DFT (r2SCAN) gives Cu6NbO8 in I422 a strain at ultimate tensile strength (UTS) of 28 % and an ideal tensile strength in the [001] direction of 32.6 GPa.